Compound; Symmetry; Theory; Remark; net magnetic moment [μB per formula unit]
Sr4(CN2)N2; Pnma; DFT (r2SCAN); -; 0.00
Nb2N3; Immm; DFT (r2SCAN); -; 0.00
KC6Sb3; P-3m1; DFT (r2SCAN); -; 0.00
LiRh4In5; C2/m; r2SCAN+rVV10; -; 0.00
TiCrO3; R-3; DFT (PBE); other calculations of this phase find no net moment; 2.08
Cs4SnTe3Se; Pnma; DFT (r2SCAN); -; 0.00
Cu2SiO4; I-42d; HSE03; other calculations of this phase find no net moment; 2.00
Tl3Cu2V2O8; P-1; r2SCAN+U; -; 0.00
ThV2O6(SeO3); Pbcm; DFT (r2SCAN); -; 0.00
La3Co2Sn7; Cmmm; DFT (PBE); -; 0.00
Ni3Pt4Ga; I4/mmm; DFT (r2SCAN); -; 3.40
TiV2Se4; C2/m; DFT (r2SCAN); -; 0.00
Co4GaAl2Sn; Pmmm; DFT (PBEsol); another spin order may be lower; 1.56
Ca2Mn2Ni5F18; P-1; DFT (r2SCAN); another spin order may be lower; 4.00
Ba2NiWO6; Fm-3m; PBEsol0; other calculations of this phase find no net moment; 2.0
beta-GaO(OH); -; DFT (r2SCAN); -; 0.00
KZnAlAs2; P3m1; DFT (r2SCAN); -; 0.00
Mn3Co2PtGe6; Cmmm; AM05; another spin order may be lower; 5.14
BaFe2C2; I4/mmm; DFT (r2SCAN); -; 0.00
NbMnC; P4/nmm; DFT (r2SCAN); -; 0.00
TlNbO4; P2/c; r2SCAN+rVV10; -; 0.00
Ti2TaMoCo12; Fmm2; DFT (r2SCAN); "doubtful; another spin order may be lower"; 11.93
SrMgVN3; C2/c; DFT (r2SCAN); -; 0.00
Mn3Nb2Ru3; Cmmm; DFT (PBEsol); another spin order may be lower; 6.92